composition, source, cell volume V [Å³]
"Ba3N (P63/mcm, Z = 2, 293 K)", measured, 357